Compound; Space group; Functional; Result
In14SnBi; No. 123; r²SCAN; "mean Bader basin volume (In) 26.4 Å³; mean Bader basin volume (Sn) 29.3 Å³; mean Bader basin volume (Bi) 31.7 Å³"
Ca5MgNi4; No. 12; r²SCAN; "mean Bader basin volume (Ca) 22.5 Å³; mean Bader basin volume (Mg) 9.3 Å³; mean Bader basin volume (Ni) 32.3 Å³"
Ti2GaC MAX phase; No. 194; r²SCAN; "mean Bader basin volume (Ti) 9.7 Å³; mean Bader basin volume (Ga) 22.1 Å³; mean Bader basin volume (C) 13.1 Å³"
Y2Co; No. 12; r²SCAN; "mean Bader basin volume (Y) 22.5 Å³; mean Bader basin volume (Co) 30.0 Å³"
CsRbMnCl4; No. 11; r2SCAN+U+rVV10; "mean Bader basin volume (Cs) 38.8 Å³; mean Bader basin volume (Rb) 27.7 Å³; mean Bader basin volume (Mn) 13.6 Å³; mean Bader basin volume (Cl) 35.2 Å³"
BaMoO3; No. 123; r2SCAN+U; "mean Bader basin volume (Ba) 21.0 Å³; mean Bader basin volume (Mo) 10.3 Å³; mean Bader basin volume (O) 12.2 Å³"
V5W6Mo; Immm; r²SCAN; "mean Bader basin volume (V) 10.1 Å³; mean Bader basin volume (W) 18.3 Å³; mean Bader basin volume (Mo) 15.0 Å³"
Ca2LuBiO6; No. 14; r²SCAN; "mean Bader basin volume (Ca) 12.0 Å³; mean Bader basin volume (Lu) 11.6 Å³; mean Bader basin volume (Bi) 12.3 Å³; mean Bader basin volume (O) 14.5 Å³"
RaAgTeF; No. 129; r2SCAN+rVV10; "mean Bader basin volume (Ag) 21.9 Å³; mean Bader basin volume (Ra) 28.8 Å³; mean Bader basin volume (Te) 37.3 Å³; mean Bader basin volume (F) 15.3 Å³"
ZnGe2F6; No. 15; r2SCAN+rVV10; "mean Bader basin volume (Zn) 9.0 Å³; mean Bader basin volume (Ge) 22.7 Å³; mean Bader basin volume (F) 14.9 Å³"
Sm2MnGa6; No. 225; r²SCAN; "mean Bader basin volume (Sm) 19.1 Å³; mean Bader basin volume (Mn) 13.9 Å³; mean Bader basin volume (Ga) 19.8 Å³"
Zr4Ti3; No. 176; r²SCAN; "mean Bader basin volume (Zr) 23.1 Å³; mean Bader basin volume (Ti) 17.7 Å³"
YNiC; No. 131; r²SCAN; "mean Bader basin volume (Y) 14.4 Å³; mean Bader basin volume (Ni) 17.0 Å³; mean Bader basin volume (C) 13.9 Å³"
Sr2CaGaO; No. 123; r2SCAN+rVV10; "mean Bader basin volume (Sr) 20.7 Å³; mean Bader basin volume (Ca) 15.8 Å³; mean Bader basin volume (Ga) 50.9 Å³; mean Bader basin volume (O) 16.4 Å³"
Zr6PdIn2; No. 189; r²SCAN; "mean Bader basin volume (Zr) 19.3 Å³; mean Bader basin volume (Pd) 26.3 Å³; mean Bader basin volume (In) 28.9 Å³"
Tl5MnBr8; C2; r2SCAN+U+rVV10; "mean Bader basin volume (Tl) 30.3 Å³; mean Bader basin volume (Mn) 14.1 Å³; mean Bader basin volume (Br) 35.1 Å³"
Y3SbAs2; No. 71; r2SCAN+rVV10; "mean Bader basin volume (Y) 16.0 Å³; mean Bader basin volume (Sb) 39.6 Å³; mean Bader basin volume (As) 34.6 Å³"
Rh2Sn3S3; No. 148; r²SCAN; "mean Bader basin volume (Rh) 18.4 Å³; mean Bader basin volume (Sn) 20.7 Å³; mean Bader basin volume (S) 22.2 Å³"
Tl6MnNbS8; No. 215; r2SCAN+rVV10; "mean Bader basin volume (Tl) 28.8 Å³; mean Bader basin volume (Mn) 10.4 Å³; mean Bader basin volume (Nb) 14.3 Å³; mean Bader basin volume (S) 29.3 Å³"
RbLiMnSe2; No. 119; r2SCAN+rVV10; "mean Bader basin volume (Rb) 28.1 Å³; mean Bader basin volume (Li) 3.5 Å³; mean Bader basin volume (Mn) 15.1 Å³; mean Bader basin volume (Se) 38.4 Å³"
C16H11N5O7; No. 2; r2SCAN+rVV10; "mean Bader basin volume (C) 9.7 Å³; mean Bader basin volume (H) 5.2 Å³; mean Bader basin volume (O) 15.8 Å³; mean Bader basin volume (N) 9.7 Å³"
Ti3PdPt2Zn2Al; Amm2; r²SCAN; "mean Bader basin volume (Ti) 10.3 Å³; mean Bader basin volume (Pd) 21.6 Å³; mean Bader basin volume (Pt) 23.5 Å³; mean Bader basin volume (Zn) 13.9 Å³; mean Bader basin volume (Al) 8.2 Å³"
AcCuSb2; No. 129; r2SCAN+rVV10; "mean Bader basin volume (Ac) 26.0 Å³; mean Bader basin volume (Cu) 15.4 Å³; mean Bader basin volume (Sb) 32.5 Å³"
Y2MgCo; P4/mmm; r²SCAN; "mean Bader basin volume (Y) 19.5 Å³; mean Bader basin volume (Mg) 29.4 Å³; mean Bader basin volume (Co) 27.6 Å³"